First-principles data

| compound | space group | method | result |
|---|---|---|---|
| Bi4SnTe4 | C2/m | PBEsol | unit-cell volume 611.8 Å³; number of formula units Z 2; volume per atom 33.99 Å³ |
| PdPt2NiS8 | C2/m | r2SCAN+D3(BJ) | unit-cell volume (24 atoms) 455.1 Å³ |